Simulation summary

Sr(N3)Cl [P2_1/m, no. 11] | DFT-r2SCAN | valence-band separation E_v1 − E_v2: 0.00 eV